| compound | space group | case | functional | computed band gap with spin-orbit coupling [eV] | computed gap bowing [eV] |
|---|---|---|---|---|---|
| SrMo0.5W0.5O4 | I41/a, No. 88 | disordered solid solution | hybrid DFT (HSE06) | 5.37 | 1.06 |